{"compound": "P4S6", "space_group": "P2_1/c, monoclinic", "method": "r²SCAN+rVV10", "P 3p PDOS per atom integrated over occupied states": 3.0, "S 3p PDOS per atom integrated over occupied states": 4.4, "band center ε_3p − E_VBM of occupied S states [eV]": -3.07}
{"compound": "Mg2CoRuSb2", "space_group": "Ibam, orthorhombic", "method": "r2SCAN meta-GGA", "Sb 5p PDOS per atom integrated over occupied states": 4.0, "mean energy of the filled antimony 5p states measured from the Fermi level [eV]": -3.78}
{"compound": "SnBi", "space_group": "P4/nmm, tetragonal", "method": "r²SCAN+rVV10", "Sn 5s PDOS per atom integrated over occupied states": 1.7, "mean energy of the filled tin 5s states measured from the Fermi level [eV]": -6.72, "Sn 5p PDOS per atom integrated over occupied states": 2.2, "mean energy of the filled tin 5p states measured from the Fermi level [eV]": -3.19, "Bi 6s PDOS per atom integrated over occupied states": 1.8, "mean energy of the filled bismuth 6s states measured from the Fermi level [eV]": -10.87}
{"compound": "Cr2CoIr9", "space_group": "P4/mmm", "method": "r2SCAN meta-GGA", "Cr 3d PDOS per atom integrated over occupied states": 5.0, "mean energy of the filled chromium 3d states measured from the Fermi level [eV]": -2.51, "Co 3d PDOS per atom integrated over occupied states": 7.7, "mean energy of the filled cobalt 3d states measured from the Fermi level [eV]": -2.61, "Ir 5d PDOS per atom integrated over occupied states": 7.9, "mean energy of the filled iridium 5d states measured from the Fermi level [eV]": -3.71}
{"compound": "Mg6AgIn2", "space_group": "P-62m, hexagonal", "method": "r2SCAN meta-GGA", "Ag 4d PDOS per atom integrated over occupied states": 9.9, "mean energy of the filled silver 4d states measured from the Fermi level [eV]": -5.60, "In 5s PDOS per atom integrated over occupied states": 1.6, "mean energy of the filled indium 5s states measured from the Fermi level [eV]": -5.67, "In 5p PDOS per atom integrated over occupied states": 3.4, "mean energy of the filled indium 5p states measured from the Fermi level [eV]": -2.61}
{"compound": "LaGaV2O8", "space_group": "P-3m1, trigonal", "method": "r2SCAN meta-GGA", "Ga 4p PDOS per atom integrated over occupied states": 0.6, "band center ε_4p − E_VBM of occupied Ga states [eV]": -4.15, "V 3d PDOS per atom integrated over occupied states": 2.9, "band center ε_3d − E_VBM of occupied V states [eV]": -3.15, "O 2p PDOS per atom integrated over occupied states": 4.8, "band center ε_2p − E_VBM of occupied O states [eV]": -2.18}
{"compound": "SrPd4O8", "space_group": "R-3m", "method": "r2SCAN meta-GGA", "Pd 4d PDOS per atom integrated over occupied states": 8.0, "band center ε_4d − E_VBM of occupied Pd states [eV]": -4.30, "O 2p PDOS per atom integrated over occupied states": 4.9, "band center ε_2p − E_VBM of occupied O states [eV]": -4.34}
{"compound": "Tl2HgTcCl8", "space_group": "P-1, triclinic", "method": "r²SCAN+rVV10", "Tl 6s PDOS per atom integrated over occupied states": 2.0, "band center ε_6s − E_VBM of occupied Tl states [eV]": -2.93, "Tl 6p PDOS per atom integrated over occupied states": 0.8, "Hg 5d PDOS per atom integrated over occupied states": 9.9, "band center ε_5d − E_VBM of occupied Hg states [eV]": -6.14, "Tc 4d PDOS per atom integrated over occupied states": 5.1}
{"compound": "YAgSnTe3", "space_group": "P2_1/m, monoclinic", "method": "r²SCAN+rVV10", "Ag 4d PDOS per atom integrated over occupied states": 9.9, "band center ε_4d − E_VBM of occupied Ag states [eV]": -4.36, "Y 4d PDOS per atom integrated over occupied states": 1.9, "Sn 5s PDOS per atom integrated over occupied states": 1.9, "band center ε_5s − E_VBM of occupied Sn states [eV]": -6.03, "Sn 5p PDOS per atom integrated over occupied states": 1.8}
{"compound": "NbRh5Zn4", "space_group": "P4/mmm, tetragonal", "method": "r2SCAN meta-GGA", "Nb 4d PDOS per atom integrated over occupied states": 4.0, "mean energy of the filled niobium 4d states measured from the Fermi level [eV]": -3.64, "Rh 4d PDOS per atom integrated over occupied states": 8.6, "mean energy of the filled rhodium 4d states measured from the Fermi level [eV]": -2.48, "Zn 3d PDOS per atom integrated over occupied states": 10, "mean energy of the filled zinc 3d states measured from the Fermi level [eV]": -6.92}
{"compound": "Ta5Cr", "space_group": "C2/m, monoclinic", "method": "r2SCAN meta-GGA", "Ta 5d PDOS per atom integrated over occupied states": 4.0, "mean energy of the filled tantalum 5d states measured from the Fermi level [eV]": -1.88, "Cr 3d PDOS per atom integrated over occupied states": 5.2, "mean energy of the filled chromium 3d states measured from the Fermi level [eV]": -1.36}
{"compound": "Cu2GaTe3", "space_group": "Cc, monoclinic", "method": "r²SCAN+rVV10", "Cu 3d PDOS per atom integrated over occupied states": 9.8, "mean energy of the filled copper 3d states measured from the Fermi level [eV]": -2.52, "Ga 4s PDOS per atom integrated over occupied states": 1.2, "mean energy of the filled gallium 4s states measured from the Fermi level [eV]": -7.12, "Ga 4p PDOS per atom integrated over occupied states": 1.9, "Te 5s PDOS per atom integrated over occupied states": 1.7}